Computed values

IrMn8 in I4/mmm | r2SCAN (remark: not the ground state; doubtful) | volume of the conventional unit cell 196.3 Å³ | number of atoms in the cell 18 | volume per atom 10.91 Å³
TiO2 in No. 227 | LDA | unit cell volume 566.2 Å³ | number of formula units Z 8 | volume per atom 23.59 Å³
MoW6Co in No. 187 | PBEsol | unit-cell volume (8 atoms) 122.0 Å³
La12Ni6Sn in No. 204 | r2SCAN | unit-cell volume (38 atoms) 1072 Å³ | volume per atom 28.20 Å³
PtGaCrO6 in No. 102 | r2SCAN | cell volume V 180.5 Å³ | number of atoms in the cell 18 | volume per atom 10.03 Å³
PbMgFeH6 in No. 216 | MACE-MPA-0 (machine-learned potential) | volume of the unit cell 329.5 Å³ | number of formula units Z 4
AuAg3 in No. 12 | EAM (force field) | unit-cell volume 134.8 Å³ | number of formula units Z 2
AgGa in Pm-3m | r2SCAN | unit cell volume (Z = 1) 34.70 Å³
Fe10SnGe in C2/m | SevenNet-l3i5 (machine-learned potential) | unit cell volume 299.2 Å³ | number of formula units Z 2
Ba2PbSnH8 in No. 99 | PBE+D3(BJ) | unit cell volume 183.0 Å³ | number of atoms in the cell 12
Gd2Co2Hg in No. 65 | r2SCAN | cell volume V 209.7 Å³ | number of atoms in the cell 10
SnO2 in No. 180 | PET-MAD-S 1.6 (machine-learned potential) | unit cell volume 202.7 Å³ | number of formula units Z 3 | volume per atom 22.52 Å³
ordered Al0.125In0.125Ga0.75Te0.75S0.25 in No. 8 | PET-OMat-S+D3(BJ) (machine-learned potential) | volume of the unit cell 905.2 Å³ | number of atoms in the cell 32
ZrSe2 in No. 137 | PBE+D3(BJ) | cell volume V (Z = 2) 140.5 Å³
ordered Sc0.25Al0.75N in No. 156 | r2SCAN+rVV10 | volume of the unit cell (8 atoms) 90.60 Å³
BaAu in No. 225 | r2SCAN | conventional cell volume 294.5 Å³ | number of atoms in the cell 8 | volume per atom 36.81 Å³